r2SCAN+U run on CuIn₂F₈ (space group C2/m, monoclinic) finished: unit cell volume = 277.6 Å³, number of formula units Z = 2
r2SCAN+rVV10 run on SiGeO₄ (space group C2/c, monoclinic) finished: unit cell volume = 585.5 Å³, number of atoms in the cell = 48
PET-MAD-S 1.6 (machine-learned potential) run on Al₃GaSb₃As (space group R3m, rhombohedral) finished: unit cell volume (hexagonal axes, 24 atoms) = 664.2 Å³
EAM (force field) run on NiFe (space group P2/m, monoclinic) finished: unit cell volume = 84.11 Å³, number of atoms in the cell = 8
r2SCAN+SOC run on Pt₄Si₃Ge (space group Pm, monoclinic) finished: unit cell volume = 123.1 Å³, number of formula units Z = 1, volume per atom = 15.39 Å³
DFT (PBEsol) run on Sc2Mn2Ga2C (space group C2/m) finished: unit cell volume = 198.7 Å³, number of atoms in the cell = 14
DFT (PBEsol) run on CdAl₄ (space group R3̄m, rhombohedral) finished: unit cell volume (hexagonal axes) = 260.7 Å³, number of formula units Z = 3
DFT-LDA run on ScCuS₂ (space group P3m1, trigonal) finished: unit cell volume (4 atoms) = 68.03 Å³